Calculated properties

When amorphous Zn57In29Ga14 oxide is calculated with r²SCAN+rVV10 (remark: a learned potential made the glass), the density d is 6.01 g/cm³.
We ran r2SCAN on CdSiBi2 (space group I-42d, No. 122) and found that its ρ_calc is 6.891 g/cm³, its average nearest-neighbor distance is 2.751 Å, its a-axis lattice constant is 6.576 Å, its cell parameter along the c axis is 12.45 Å and its mean distance between the silicon site and the 4 closest atoms is 2.702 Å.
We ran a learned potential on amorphous Si94Ta6 oxide and found that its volumetric mass density is 2.472 g/cm³, its number of atoms per unit volume is 64.597 atoms/nm³ and its average coordination number of the cations is 4.060.
When Sn5TeS4 (space group Cmc2_1, No. 36) is calculated with r2SCAN, the ρ_calc is 5.12 g/cm³, the energy relative to the most stable decomposition products is 25 meV atom⁻¹ and the cohesive energy is 3.46 eV/atom.